Calculated properties

crystal, symmetry, method, result
Zr₈FeGa₂, "C2/m, monoclinic", r2SCAN, magnetisation 0.004 T; spin polarisation at Fermi level 1 %
La₂Ge, "Pnma, orthorhombic", r2SCAN, magnetisation 0.079 T; spin polarisation at Fermi level 22 %
Sr₂FeUO₆, "P2₁/c, monoclinic", r²SCAN+U, magnetisation 0.00 T; lead of parallel spins over the best other order -1 meV per magnetic atom
Ni₁₂PtGe₃, "P4/mmm, tetragonal", r2SCAN, magnetisation 0.26 T; spin polarisation at Fermi level -67 %
Ti₂Co₃Ni, "R3̄m, rhombohedral", r2SCAN, magnetisation 0.44 T; spin polarisation at Fermi level -34 %
Sc8RhZn2, C2/m, r2SCAN, magnetisation 0.074 T; spin polarisation at Fermi level 6 %
CrWO₄, "Cmmm, orthorhombic", r²SCAN+U, magnetisation 0.73 T
Tl₂TcOF₅, "Fmm2, orthorhombic", r²SCAN+rVV10, magnetisation 0.15 T; spin polarisation at Fermi level 100 %
Na3Np2TaN6, C2/m, r2SCAN, magnetisation 0.28 T
potassium dioxide, "Immm, orthorhombic", r2SCAN, magnetisation 0.23 T
K₂MnCl₂F₄, "I4/mmm, tetragonal", r²SCAN+U, magnetisation 0.18 T
Na₃PuBr₆, "R3, rhombohedral", r²SCAN+U, magnetisation 0.18 T